At the r2SCAN+U level, the (100) surface plane of CrF5Rb2 (Pnma) (outermost layer Rb (out of RbCr), subsurface 2 F, F, Cr (out of RbCr), Rb2F4 and RbCr) shows a calculated E_g(surface) of 3.32 eV.
According to r²SCAN, the (110) surface of YGaF6 (Fm-3m) (ending in 2 F over YGaF2) has a calculated E_g(surface) of 4.36 eV.
According to r²SCAN, the (100) surface plane of AlGaO3 (Pna21) (outermost layer 3 O, subsurface 2 O) has a calculated E_g(surface) of 2.29 eV.
At the r2SCAN+U level, the (01-12) surface plane of Al3FeO8Zn2 (R-3m) (outermost layer half a plane of Al2O4, subsurface Zn) shows a calculated E_g(surface) of 2.14 eV.